| Compound | Space group | Functional | Result |
|---|---|---|---|
| Ti-Ir-Rh-In compound TiIrRhIn | I$\bar{4}$m2 | LDA | conventional cell volume 120.4 Å³; number of formula units Z 2 |
| Ni-Mg compound NiMg$_{3}$ | Pm$\bar{3}$m | r²SCAN | conventional cell volume (4 atoms) 69.24 Å³; volume per atom 17.31 Å³ |